Calculated properties

- Zn2AsCl (I-42d): DFT (r2SCAN) electron mass m* in the basal (ab) plane 0.17 m₀, electron m* (∥ c) 0.18 m₀
- Co3GaZr2 (P6_3/mmc, no. 194): DFT (r2SCAN) magnitude of C_Q(Co) 21.4 MHz, position of the highest-frequency peak in the cobalt NQR spectrum 4.20 MHz, principal EFG component V_zz at the Ga site -0.13 ×10²¹ V/m², EFG asymmetry parameter η at the Ga site 0.00, magnitude of C_Q(Ga) 0.544 MHz, position of the highest-frequency peak in the gallium NQR spectrum 0.272 MHz